DFT results

[r²SCAN] AuNiPd14 (space group Amm2): plasma frequency = 4.59 eV, rms Fermi velocity = 3.39 ×10⁵ m/s, resistivity times mean free path = 10.4 ×10⁻¹⁶ Ω m², lowest plasma frequency = 3.71 eV, highest plasma frequency = 5.03 eV, resistivity times mean free path along best axis = 8.62 ×10⁻¹⁶ Ω m²
[r²SCAN] ordered Hf0.5Ti0.5V2 (space group F-43m): sizes of spin moments (with spin-orbit coupling, Ti) = 0.52 μB